We ran r²SCAN+rVV10 on amorphous As21In17Se56S6 (remark: a learned potential made the glass) and found that its material density is 4.829 g cm⁻³, its Young's modulus (Y) is 22.579 GPa, its mean number of nearest neighbours is 2.977, its average distance between bonded atoms is 2.562 Å and its energy of formation from the elements is -0.257 eV per atom.